Computed values

We ran r2SCAN+rVV10 on hexagonal Lu5In4 [P6_3/mcm, #193] and found that its volume of the conventional unit cell is 452.7 Å³, its number of formula units Z is 2 and its volume per atom is 25.15 Å³.
When tetragonal W2Mo [P4/mmm, #123] is calculated with optB88-vdW, the volume of the conventional unit cell (Z = 2) is 95.68 Å³.
We ran HSE06+D3 on LaBiOS2 [P4/nmm] and found that its volume of the conventional unit cell (Z = 2) is 218.4 Å³.
We ran r2SCAN meta-GGA on tetragonal ErMn4Al8 [I4/mmm, #139] and found that its volume of the conventional unit cell (26 atoms) is 398.8 Å³ and its volume per atom is 15.34 Å³.